Computed values

| Formula | Space group | Theory | Theoretical bandgap [eV] |
|---|---|---|---|
| Cs6Au2I3Cl | C2/m | r²SCAN+rVV10 | 3.63 |
| ilmenite-type CdGeO3 | - | DFT-r2SCAN | 2.31 |